| Crystal | Symmetry | Method | Result |
|---|---|---|---|
| Ca8Mg | I4/mmm | r2SCAN | Bader partial charge averaged over Ca sites 0.29 e; Bader partial charge averaged over Mg sites -2.34 e |
| cadmium phosphorus triselenide | No. 148 | r²SCAN+rVV10 | Bader partial charge averaged over Cd sites 0.86 e; Bader partial charge averaged over P sites 0.42 e; Bader partial charge averaged over Se sites -0.43 e |